Task: estimate the HSE06 + SOC result for positive charge carriers (holes) in Ca<sub>4</sub>P<sub>2</sub>Te (space group I-42d).
Answer: highest power factor over relaxation time (300 K) 4.6 ×10¹⁰ W/(m K² s), highest power factor over relaxation time (600 K) 14 ×10¹⁰ W/(m K² s) and highest power factor over relaxation time (900 K) 24 ×10¹⁰ W/(m K² s)

Task: estimate the HSE06 + SOC result for negative charge carriers (e⁻) in LaCuOTe (lanthanum copper oxytelluride) (space group P4/nmm).
Answer: highest power factor over relaxation time (with a coefficient of at least 100 microvolt per K, 300 K) 22 ×10¹⁰ W/(m K² s)

Task: estimate the HSE06 + SOC result for holes in K2Ag4S3 (space group C2/m).
Answer: highest power factor over relaxation time (300 K) 7.6 ×10¹⁰ W/(m K² s), highest power factor over relaxation time (600 K) 16 ×10¹⁰ W/(m K² s) and highest power factor over relaxation time (900 K) 22 ×10¹⁰ W/(m K² s)

Task: estimate the r2SCAN + SOC result for negative charge carriers (e⁻) in CaLaNS (space group R3m).
Answer: highest power factor over relaxation time (300 K) 15 ×10¹⁰ W/(m K² s), highest power factor over relaxation time (600 K) 40 ×10¹⁰ W/(m K² s) and highest power factor over relaxation time (900 K) 69 ×10¹⁰ W/(m K² s)